Computed values

Compound; Space group; Method; Shear modulus [GPa]; Young's modulus [GPa]; Poisson ratio; Mass density [g/cc]; K [GPa]; A^U
Co5FeTi4; P4/mmm, No. 123; r2SCAN meta-GGA; 96.5; 243; 0.26; 6.94; 167; 0.03